Calculated properties

CuLi2O4Rh (P2/m); DFT (r2SCAN); magnetic ordering (Curie) temperature: 138 K; MFA critical temperature T_c: 373 K; θ_CW: 231 K; bandwidth of the spin-wave dispersion: 605 meV
Co4ScZr (F-43m); DFT (r2SCAN); magnetic ordering (Curie) temperature: 542 K; MFA critical temperature T_c: 897 K; θ_CW: 897 K; bandwidth of the spin-wave dispersion: 687 meV
CrO6PaRu (P-31c); DFT (r2SCAN); magnetic ordering (Curie) temperature: 201 K; bandwidth of the spin-wave dispersion: 88 meV
GaRu4V3 (Pmmm); DFT (r2SCAN); magnetic ordering (Curie) temperature: 161 K; MFA critical temperature T_c: 200 K; θ_CW: 186 K; bandwidth of the spin-wave dispersion: 415 meV